## Hg2SeTe [P-4m2]
PET-OMat-S+D3(BJ) (machine-learned potential) results
unit cell volume: 129.2 Å³
number of formula units Z: 1